{"compound": "Ga2GeO5", "space_group": "Pnnm", "method": "HSE06", "lattice thermal conductivity along a at 300 K by the Boltzmann equation in HSE06 [W/(m K)]": 3.08, "lattice thermal conductivity along b at 300 K by the Boltzmann equation in HSE06 [W/(m K)]": 4.52, "lattice thermal conductivity along c at 300 K by the Boltzmann equation in HSE06 [W/(m K)]": 5.30, "free path beyond which half of the heat is carried at 300 K by the Boltzmann equation in HSE06 [nm]": 35.3, "mean lattice thermal conductivity with one isotope of each element at 300 K by the Boltzmann equation in HSE06 [W/(m K)]": 4.33, "share of the heat-carrying phonons' scattering that is by four-phonon collisions at 300 K by the Boltzmann equation in HSE06 [%]": 12.7}
{"compound": "RuNiCrMo", "space_group": "Pmmm", "method": "r²SCAN", "mean Bader charge (Mo) [e]": 0.49, "mean Bader charge (Cr) [e]": 0.67, "mean Bader charge (Ni) [e]": -0.48, "mean Bader charge (Ru) [e]": -0.69}
{"compound": "YSb", "space_group": "P4/mmm", "method": "HSE06", "remark": "doubtful: it relaxed to a cell whose proportions differ from the given one's by over 8%", "formation energy [eV/atom]": -0.99, "measured": "YSb (NaCl type, Fm-3m): formation enthalpy = -53 kcal/mol, or -1.15 eV/atom"}
{"compound": "AlCsP2SeS6", "space_group": "C2", "method": "r²SCAN+rVV10", "hole mass (at 10° from the normal to the ab plane) [m_e]": 2.5, "hole mass (at 10° from a) [m_e]": 2.6, "hole mass (along b) [m_e]": 2.7}